Fe5Sb4 (space group Imm2, No. 44); DFT (PBEsol); total magnetic moment per formula unit: 7.35 μB
MnSeI (space group Pmmn, No. 59); r²SCAN+rVV10; magnetic moment: 4.00 μB per formula unit
CoVZr (space group Amm2, No. 38); DFT (PBE); total magnetic moment: 0.00 μB/formula unit
Rb3UCl6 (space group P21/c); r²SCAN+U; net magnetic moment per formula unit: 3.0 μB